Calculated properties

L21 Ni$_2$MnAl
functional: DFT (r2SCAN)
ε$_{misfit}$ for the best simple lattice match to Ge(001) without symmetry breaking: 1.6 %